DFT results

According to r²SCAN, $\mathrm{Cr_{Zn}}$ (site 3 of 3) in 6H-zinc sulphide (1-in-18 replacement) has a cell parameter a of 3.810 Å, a c-axis length of 18.77 Å, a ⟨d⟩ from the doped site to its 4 NNs of 2.384 Å and a relative change in volume per atom of 0.484 %.
According to HSE06+D3, Sn$_{3}$PtS$_{8}$ (space group P2/m) has a cell parameter a of 5.931 Å, a b of 3.619 Å, a c-axis length of 12.47 Å, a ρ of 5.010 g cm⁻³, an average nearest-neighbor distance of 2.476 Å and a cell angle beta (conventional cell) of 90.51 deg.
According to r²SCAN, In3GaAl2As5P (space group Cm) has a cell parameter a of 13.72 Å, a b of 4.136 Å, a c-axis length of 11.71 Å, a ρ of 4.828 g cm⁻³, an average nearest-neighbor distance of 2.471 Å and a cell angle beta (conventional cell) of 115.3 deg.
According to r²SCAN, $\mathrm{Al_{Si}}$ in langasite-type Ba$_{3}$Ga$_{3}$Si$_{2}$NbO$_{14}$ (1-in-4 replacement) has a cell parameter a of 8.586 Å, a c-axis length of 5.184 Å, a ⟨d⟩ from the doped site to its 4 NNs of 1.748 Å and a relative change in volume per atom of 0.831 %.
According to HSE, Cd$_{4}$HgZnTe$_{6}$ (space group P3m1) (under uniaxial strain of +1% in the [0001] direction) has a cell parameter a of 4.571 Å, a c-axis length of 22.84 Å, a ρ of 5.950 g cm⁻³, an average nearest-neighbor distance of 2.799 Å, a shortest Te–neighbor distance in the first coordination shell of 2.684 Å and a longest Te–neighbour distance in the first coordination sphere of 2.857 Å.
According to GGA-PBEsol, Mn$_{3}$B$_{7}$O$_{13}$Br (space group F-43c) (parallel (FM) spin order) has a cell parameter a of 12.23 Å, a ρ of 3.841 g cm⁻³ and an average nearest-neighbor distance of 1.599 Å.
At the r²SCAN level, Y$_{2}$IrAuC (space group P4/mmm) shows a cell parameter a of 5.010 Å, a c-axis length of 3.835 Å, a ρ of 9.989 g cm⁻³, an average nearest-neighbor distance of 2.400 Å and a mean Au–neighbor distance (22 nearest neighbors) of 3.605 Å.
According to r²SCAN+D3(BJ), C$_{6}$H$_{5}$N$_{3}$OS (space group P2$_{1}$) (pressure: 6 GPa) has a cell parameter a of 7.519 Å, a b of 3.301 Å, a c-axis length of 10.75 Å, a ρ of 2.091 g cm⁻³, an average nearest-neighbor distance of 1.215 Å and a shortest S–neighbor distance in the first coordination shell of 1.626 Å.